According to r²SCAN, LaNiIrAl5 [Imm2] has a volume of 18 Å^3/atom.

According to r²SCAN, a (013)-oriented Cd₃HgSb₃As₂P₃ surface [P2₁] (remark: may be polar) has a surface formation energy of 0.4 J m-2.

According to r²SCAN, NdNiGa [Pnma] has an unscreened Drude ħω_p of 2.82 eV, an energy of the lowest plasmon mode of 13.81 eV, an opaque-surface solar absorptance α_sol of 45 %, a T_vis of a 10 nm film of 22 %, a spectral width of the hyperbolic regime of 0.00 eV and an average interband ε₂ between 800 and 2500 nm of 32.

At the GGA-PBEsol level, Al₂YInN₄ [P3m1] (biaxially strained by -1.5% in the (0001) plane) shows a strain-induced change in total energy of 4.882 meV atom⁻¹ and a mean in-plane stress σ_∥ (positive = tensile) of -3.848 GPa.

According to optB88-vdW, hexagonal pentatitanium trisilicide has a formation energy per atom of -0.7 eV/atom. As measured, it has a formation enthalpy of -138.6 kcal/mol (298 K).

At the GGA-PBEsol level, Cu₂LiCsBr₄ [I222] (+1% axial strain along [100] at fixed cross-section) shows a lowest optical-branch frequency at the BZ center (negative for an imaginary mode) of 16.24 cm⁻¹, a one-third of the trace of the high-frequency dielectric tensor of 3.319 and a directionally averaged long-wavelength refractive index of 1.822.

At the r²SCAN level, Ga₂NiMgLa [Imm2] shows a La 5d partial density of states at the Fermi level per eV per La atom of 0.79, a La 4f partial density of states at the Fermi level per eV per La atom of 0.084, a Ni 3d partial density of states at the Fermi level per eV per Ni atom of 0.63, a Ga 4s partial density of states at the Fermi level per eV per Ga atom of 0.037 and a Ga 4p partial density of states at the Fermi level per eV per Ga atom of 0.43.

According to HSE, Au4Li4Ge [I4/mmm] has a theoretical band-gap energy of 0.0 eV.

At the AM05 level, Au replacing Ru (AuRu) in RuLa₃ [Pnma] (substituted fraction x = 1/8) shows a density of electronic states g(E) within roughly 0.4 eV on either side of the Fermi level of 1.172 states/eV per atom.

According to GGA-PBEsol, Mn₂LaGe₂N [Cmmm] (+2% equibiaxial strain in (001), other strain components zero) has a theoretical band-gap energy of 0.0 eV.

At the r2SCAN+rVV10 with HSE06 band edges level, a SiO₂ (101) [P4₁2₁2]/CaBr₂ (110) junction shows a valence-band edge of SiO₂ above that of CaBr₂ of -1.53 eV and a conduction-band edge of SiO₂ above that of CaBr₂ of 0.14 eV.

According to r²SCAN, Au₂Pd₆V [P6̄2m] has a relative change in magnetic moment per unit volumetric strain, (dM/M)/(dV/V) of 2.64 and a bulk modulus −V(∂P/∂V) of 167 GPa.